First-principles data

[r2SCAN+rVV10 with HSE06 band edges] Cd₃HgSe₄ (Pmn2₁), Se_Hg: (+1/+2) thermodynamic transition level above the valence band edge = 0.11 eV, (+1/+2) thermodynamic transition level below the conduction band edge = 1.02 eV, (0/+1) thermodynamic transition level above the valence band edge = 0.31 eV, (0/+1) thermodynamic transition level below the conduction band edge = 0.83 eV